With r²SCAN, we obtain for Kurrol's salt (NaPO3) [P21/c] a total spin moment of 0.00 μB per formula unit.